Simulation summary

NiPS [P2$_{1}$3] was studied in r2SCAN, where its energy above the convex hull equals 32 meV/atom, its crystal binding energy relative to isolated atoms equals 4.09 eV atom⁻¹, its density of states at the Fermi level equals 0.53 per eV per atom, its unenhanced Sommerfeld coefficient γ equals 3.75 mJ/(mol K²) and its ρ equals 4.75 g/cm^3.
GaSb$_{2}$Ti$_{3}$Zr$_{3}$ [P$\bar{6}$2m] was studied in PBEsol+DMFT, where its coefficient of the T-linear term in the electronic heat capacity equals 8.604 mJ/(mol K²).
Within PBEsol, C$_{2}$TiV [P$\bar{6}$m2] is found to have a softest optical mode frequency at q = 0 (negative if unstable) of 328.2 cm-1, a directionally averaged linear coefficient of thermal expansion (CTE) at 300 K of 4.285 10⁻⁶/K, a basal-plane linear expansion coefficient α$_{⊥}$ at 300 K of 3.808 10⁻⁶/K, an α$_{c}$ at 300 K of 5.239 10⁻⁶/K, a thermodynamic Grüneisen parameter γ$_{th}$ at 300 K of 1.142 and a constant-pressure heat capacity at 300 K of 68.76 J/(mol K).
Within r2SCAN, La2Ru12P7 [P-6] is found to have an energy above the convex hull of 0.0 meV/atom, a crystal binding energy relative to isolated atoms of 5.89 eV atom⁻¹, a density of states at the Fermi level of 0.42 per eV per atom, an unenhanced Sommerfeld coefficient γ of 21.0 mJ/(mol K²) and a ρ of 9.24 g/cm^3.